## Bi3SeS3 in P21/m
r²SCAN+SOC results
remark: The undoped crystal's own electrons and holes change the coefficient by 10 μV/K or more up to 10²¹ per cm³ at 300 K, up to 10²¹ at 600 K and up to 10²¹ at 900 K, and the second set's often at heavier doping and lower temperature too. Those values, of which some even have their sign reversed, hang on the overlap, and on giving electrons and holes the same relaxation time. r2SCAN can close a real gap. HSE06 gives these bands no gap
thermopower S at 300 K (undoped, direction of third-highest electrical conductivity): -15 μV/K
thermopower S at 600 K (undoped, direction of third-highest electrical conductivity): -32 μV/K
thermopower S at 900 K (undoped, direction of third-highest electrical conductivity): -49 μV/K

## tetragonal KMgBi in P4/nmm
HSE06+SOC results
thermopower S (undoped, a direction, 600 K): -166 μV/K
thermopower S (undoped, a direction, 900 K): -119 μV/K
intrinsic Scc(900 K): -324 μV/K

## rhombohedral ZnGaAsS in R3m
r²SCAN+SOC results
thermopower S (undoped, a direction, 900 K): -235 μV/K
intrinsic Scc(900 K): -802 μV/K

## monoclinic Ba2SnSbP in P2_1/m
r²SCAN+SOC results
remark: The undoped crystal's own electrons and holes change the coefficient by 10 μV/K or more up to 10¹⁹ per cm³ at 300 K, up to 10²⁰ at 600 K and up to 10²⁰ at 900 K, and the second set's often at heavier doping and lower temperature too. Those values, of which some even have their sign reversed, hang on the gap, and on giving electrons and holes the same relaxation time. r2SCAN usually makes a gap too narrow. HSE06 gives these bands a gap of 0.23 eV
thermopower S (undoped, T = 300 K): -107 μV/K
thermopower S (undoped, T = 600 K): -86 μV/K
thermopower S (undoped, T = 900 K): -86 μV/K

## Sr2AuN in Cmcm
r²SCAN+SOC results
remark: The undoped crystal's own electrons and holes change the coefficient by 10 μV/K or more up to 10²⁰ per cm³ at 300 K, up to 10²⁰ at 600 K and up to 10²¹ at 900 K, and the second set's often at heavier doping and lower temperature too. Those values, of which some even have their sign reversed, hang on the gap, and on giving electrons and holes the same relaxation time. r2SCAN can close a real gap
thermopower S (undoped, T = 300 K): -39 μV/K
thermopower S (undoped, T = 600 K): -44 μV/K
thermopower S (undoped, T = 900 K): -49 μV/K

## tetragonal Ga2SiTe in I-42d
HSE06+SOC results
thermopower S (undoped, T = 900 K): -117 μV/K

## monoclinic Sn2Te5 in C2/m
HSE06+SOC results
S (undoped, highest-σ direction, 300 K): 257 μV/K
S (undoped, highest-σ direction, 600 K): 176 μV/K
S (undoped, highest-σ direction, 900 K): 141 μV/K
300 K undoped thermopower along the axis of second-highest σ: -288 μV/K
600 K undoped thermopower along the axis of second-highest σ: -176 μV/K
900 K undoped thermopower along the axis of second-highest σ: -91 μV/K

## SnO in Pca21
r²SCAN+SOC results
thermopower S (undoped, T = 900 K): -338 μV/K

## tetragonal ordered Mg0.25Zn0.75Te in I-42m
r²SCAN+SOC results
thermopower S (undoped, T = 900 K): -557 μV/K

## CdP4 in P21/c
HSE06+SOC results
thermopower S (undoped, T = 600 K): 266 μV/K
thermopower S (undoped, T = 900 K): 187 μV/K

## tetragonal La3Ga4Cl in I4/mcm
r²SCAN+SOC results
remark: The undoped crystal's own electrons and holes change the coefficient by 10 μV/K or more up to 10²¹ per cm³ at 300 K, up to 10²¹ at 600 K and up to 10²¹ at 900 K, and the second set's often at heavier doping and lower temperature too. Those values, of which some even have their sign reversed, hang on the overlap, and on giving electrons and holes the same relaxation time. r2SCAN can close a real gap. HSE06 gives these bands no gap
thermopower S (undoped, a direction, 300 K): 6 μV/K
thermopower S (undoped, a direction, 600 K): 12 μV/K
thermopower S (undoped, a direction, 900 K): 19 μV/K
intrinsic Scc(300 K): -18 μV/K
intrinsic Scc(600 K): -22 μV/K
intrinsic Scc(900 K): -22 μV/K

## tetragonal CaAg2F8 in I422
r²SCAN+SOC results
thermopower S (undoped, T = 900 K): 7 μV/K

## rhombohedral As2Se2S in R3m
r²SCAN+SOC results
remark: The undoped crystal's own electrons and holes change the coefficient by 10 μV/K or more up to 10¹⁸ per cm³ at 600 K and up to 10¹⁹ at 900 K, and the second set's often at heavier doping and lower temperature too. Those values hang on the gap, and on giving electrons and holes the same relaxation time. r2SCAN usually makes a gap too narrow. HSE06 gives these bands a gap of 0.97 eV
thermopower S (undoped, a direction, 600 K): -259 μV/K
thermopower S (undoped, a direction, 900 K): -172 μV/K
intrinsic Scc(600 K): 399 μV/K
intrinsic Scc(900 K): 212 μV/K

## trigonal BiGeTe3 in P-31m
r²SCAN+SOC results
remark: The undoped crystal's own electrons and holes change the coefficient by 10 μV/K or more up to 10¹⁸ per cm³ at 300 K, up to 10¹⁹ at 600 K and up to 10²⁰ at 900 K, and the second set's often at heavier doping and lower temperature too. Those values, of which some even have their sign reversed, hang on the gap, and on giving electrons and holes the same relaxation time. r2SCAN usually makes a gap too narrow. HSE06 gives these bands a gap of 0.08 eV
thermopower S (undoped, a direction, 300 K): -122 μV/K
thermopower S (undoped, a direction, 600 K): -101 μV/K
thermopower S (undoped, a direction, 900 K): -77 μV/K
intrinsic Scc(300 K): 81 μV/K
intrinsic Scc(600 K): 86 μV/K
intrinsic Scc(900 K): 42 μV/K

## Ag2InGaSe4 in I-4
r²SCAN+SOC results
remark: The undoped crystal's own electrons and holes change the coefficient by 10 μV/K or more up to 10¹⁸ per cm³ at 600 K and up to 10¹⁹ at 900 K, and the second set's often at heavier doping and lower temperature too. Those values, of which some even have their sign reversed, hang on the gap, and on giving electrons and holes the same relaxation time. r2SCAN usually makes a gap too narrow. HSE06 gives these bands a gap of 1.15 eV
thermopower S (undoped, T = 600 K): -394 μV/K
thermopower S (undoped, T = 900 K): -270 μV/K

## hexagonal ScCuGe in P-62m
r²SCAN+SOC results
remark: The undoped crystal's own electrons and holes change the coefficient by 10 μV/K or more up to 10²¹ per cm³ at 300 K, up to 10²¹ at 600 K and up to 10²¹ at 900 K, and the second set's often at heavier doping and lower temperature too. Those values, of which some even have their sign reversed, hang on the overlap, and on giving electrons and holes the same relaxation time. r2SCAN can close a real gap. HSE06 gives these bands no gap
thermopower S (undoped, T = 300 K): -13 μV/K
thermopower S (undoped, T = 600 K): -15 μV/K
thermopower S (undoped, T = 900 K): -8 μV/K

## orthorhombic IrSbSe in Pca2_1
HSE06+SOC results
thermopower S (undoped, T = 900 K): 47 μV/K

## half-Heusler TiCoSb in F-43m
r²SCAN+SOC results
remark: The undoped crystal's own electrons and holes change the coefficient by 10 μV/K or more up to 10¹⁸ per cm³ at 900 K, and the second set's often at heavier doping and lower temperature too. Those values hang on the gap, and on giving electrons and holes the same relaxation time. HSE06 gives these bands a gap of 1.40 eV
thermopower S (undoped, T = 600 K): 165 μV/K
thermopower S (undoped, T = 900 K): 78 μV/K

## Ba2AuN in R-3m
HSE06+SOC results
thermopower S (undoped, T = 600 K): -316 μV/K
thermopower S (undoped, T = 900 K): -245 μV/K

## In3AsTeSe2 in Cm
HSE06+SOC results
S (undoped, highest-σ direction, 600 K): -331 μV/K
S (undoped, highest-σ direction, 900 K): -242 μV/K
600 K undoped thermopower along the axis of second-highest σ: -802 μV/K
900 K undoped thermopower along the axis of second-highest σ: -569 μV/K
thermopower S at 600 K (undoped, direction of third-highest electrical conductivity): -929 μV/K
thermopower S at 900 K (undoped, direction of third-highest electrical conductivity): -631 μV/K

## hexagonal SrIn2N2 in P6_3/mmc
HSE06+SOC results
thermopower S (undoped, T = 600 K): -481 μV/K
thermopower S (undoped, T = 900 K): -366 μV/K

## orthorhombic Cu2CdGeTe2S2 in Fmm2
HSE06+SOC results
thermopower S (undoped, a direction, 600 K): 24 μV/K
thermopower S (undoped, a direction, 900 K): 33 μV/K
intrinsic Seebeck coefficient along the b axis at 600 K: -639 μV/K
intrinsic Seebeck coefficient along the b axis at 900 K: -460 μV/K
intrinsic Scc(600 K): -460 μV/K
intrinsic Scc(900 K): -348 μV/K

## tetragonal Ca2MgBiN in P4/mmm
r²SCAN+SOC results
remark: The undoped crystal's own electrons and holes change the coefficient by 10 μV/K or more up to 10²⁰ per cm³ at 300 K, up to 10²⁰ at 600 K and up to 10²⁰ at 900 K, and the second set's often at heavier doping and lower temperature too. Those values hang on the overlap, and on giving electrons and holes the same relaxation time. r2SCAN can close a real gap. HSE06 gives these bands no gap
thermopower S (undoped, a direction, 300 K): -7 μV/K
thermopower S (undoped, a direction, 600 K): -33 μV/K
thermopower S (undoped, a direction, 900 K): -56 μV/K
intrinsic Scc(300 K): 60 μV/K
intrinsic Scc(600 K): 65 μV/K
intrinsic Scc(900 K): 68 μV/K

## cubic dysprosium monoarsenide (DyAs) in Fm-3m
HSE results
thermopower S (undoped, T = 300 K): -6 μV/K
thermopower S (undoped, T = 600 K): -10 μV/K
thermopower S (undoped, T = 900 K): -13 μV/K

## monoclinic Sr3Si2As4 in C2/c
HSE06+SOC results
S (undoped, highest-σ direction, 900 K): -804 μV/K
900 K undoped thermopower along the axis of second-highest σ: -370 μV/K
thermopower S at 900 K (undoped, direction of third-highest electrical conductivity): 73 μV/K

## tetragonal lead disulfide (PbS2) in I4/mcm
HSE06+SOC results
thermopower S (undoped, T = 300 K): -30 μV/K
thermopower S (undoped, T = 600 K): -36 μV/K
thermopower S (undoped, T = 900 K): -36 μV/K

## 2H-molybdenum sulfoselenide in P6_3mc
r²SCAN+SOC results
remark: The undoped crystal's own electrons and holes change the coefficient by 10 μV/K or more up to 10¹⁸ per cm³ at 900 K, and the second set's often at heavier doping and lower temperature too. Those values hang on the gap, and on giving electrons and holes the same relaxation time. r2SCAN usually makes a gap too narrow. HSE06 gives these bands a gap of 1.35 eV
thermopower S (undoped, a direction, 600 K): -95 μV/K
thermopower S (undoped, a direction, 900 K): -54 μV/K